Calculated properties

tetragonal Mg₂Rh₂Zn (space group P4/mbm)
functional: DFT (r2SCAN)
unit cell volume (10 atoms): 160.4 Å³
volume per atom: 16.04 Å³

In2GaPAs2 (space group I-4m2)
functional: revTPSS
cell volume: 308.8 Å³
number of atoms in the cell: 12